Simulation summary

Compound, Space group, Case, expt., Functional, Remark, Result
RhAsS4, C2/m, -, -, r²SCAN+rVV10 shifted to the HSE06 gap, -, theoretical optical absorption onset relative to Eg 0.25 eV; direct optical absorption onset E_onset at 10 μm⁻¹ 1.92 eV; absorption coefficient at 589 nm from direct transitions 20 per μm; ideal solar cell efficiency for a 0.5 μm thick absorber with direct absorption only 23.5 %
cotunnite HfO2, Pnma, T = 300 K, "HfO2 (phase not stated): thermal conductivity 1.14 W/(m K) (298 to 698 K), thermal conductivity 1.73 W/(m K) (ceramic)", r2SCAN, -, κ_lat (a axis) 8.0 W/(m K); lattice thermal conductivity κl in the b direction 8.8 W/(m K); lattice thermal conductivity along the c axis 6.2 W/(m K)
Ni12Mg2Si7, P-6, -, -, r2SCAN, -, formation enthalpy -0.5 eV per atom
Sr2B2S5, P1, "Sb substituting for S (site 5 of 5), 1 in 20", -, BEEF-vdW, doubtful: it includes the strain energy of another functional's geometry, energy of substitution 3.5 eV